DFT results

At the DFT (r2SCAN) level, Ga8Ge (#69) shows an ε′(633 nm) of -46 and an imaginary part of the dielectric constant at a wavelength of 633 nm of 25.
According to DFT (r2SCAN), Ag2Au3In (#59) has a DOS at the Fermi level (SOC included) of 0.28 per eV per atom.
According to r2SCAN with HSE06 band edges, interstitial H in LiNbO2 (R3m) (in the growth that favours it most) has a formation energy at the VBM for charge state +1 of 1.74 eV, a formation energy at the VBM for charge state 0 of 3.26 eV and a formation energy at the VBM for charge state -1 of 5.30 eV.
At the DFT (r2SCAN) level, BaAlSiH (P3m1) shows a nearest-neighbour bond length d(Al–H) of 1.73 angstrom, a nearest-neighbour bond length d(Al–Si) of 2.53 angstrom and a nearest-neighbour bond length d(Ba–H) of 2.59 angstrom.
According to hybrid DFT (HSE06), Sn2GeO6 (#14) has a computed energy band gap of 2.93 eV.
At the DFT (r2SCAN) level, Cs3GaO3 (#12) shows a nearest-neighbour bond length d(Ga–O) of 1.85 angstrom and a nearest-neighbour bond length d(Cs–O) of 2.92 angstrom.
According to DFT-PBEsol, Ni3AuInBi (#187) has a formation energy of 0.25 eV/atom.
According to DFT-PBEsol, RbScSbH (P3m1) has a softest optical mode frequency at q = 0 (negative if unstable) of 60.38 cm^-1, an ε_∞ (isotropic average) of 6.194, a long-wavelength refractive index n_∞ averaged over polarisation directions of 2.489 and a birefringence (n_e − n_o) of -0.582.
According to HSE06+SOC, electron transport in TlIn3F10 (#51) has a thermoelectric power at 900 K and a carrier density of 1e+18 cm⁻³ of -667 uV/K, a thermoelectric power at 900 K and a carrier density of 1e+19 cm⁻³ of -469 uV/K, a thermoelectric power at 900 K and a carrier density of 1e+20 cm⁻³ of -273 uV/K and a thermoelectric power at 900 K and a carrier density of 1e+21 cm⁻³ of -89 uV/K.
At the r2SCAN+rVV10 level, AgP2BiSe6 (#148) shows a reciprocal of the direction-averaged inverse hole effective mass of 1.490 m_e.
According to DFT (r2SCAN), Ta4Co2N (Fd-3m) has an α_V/3 at 300 K of 6.0 ppm/K, an average linear CTE (300–1000 K) of 6.6 ppm/K, a full-QHA average linear expansion coefficient α at 300 K of 6.2 ppm/K, a thermal expansivity due to electrons of 0.1 ppm/K, a Grüneisen parameter γ at 300 K of 1.68 and a thermal pressure coefficient at 300 K of 4.6 MPa/K.
According to DFT (r2SCAN), NbV7Mo4 (#2) has a density of states at the Fermi level of 1.15 per eV per atom.
According to r2SCAN+rVV10, Pnma TiSi(110) on P63/mmc K3Sb(10-11) has a closest atomic contact across the interface of 2.78 angstrom and an interface dipole Δ of 2.58 eV.
According to DFT (r2SCAN), Sc6Al2O (#225) (remark: the magnetic order is undecided) has a highest magnetic moment on any atom of 0.14 μB, a μ_0M_s of 0.00 T, an absolute DOS spin polarization at E_F of 0.00 % and an energy of the lowest non-ferromagnetic order relative to the ferromagnetic state of -1 meV per magnetic atom.
At the r2SCAN+U level, AlTi2O5 (Cmcm) shows a computed logarithmic volume derivative of the minimum direct bandgap of -3.59 eV, a slope of ln(magnetic moment) vs. ln(volume) of 0.40 and a bulk modulus of elasticity of 198 GPa.
At the revTPSS level, ReCr5 (Cmmm) (remark: doubtful: it includes the strain energy of another functional's geometry) shows a formation energy of 0.04 eV/atom.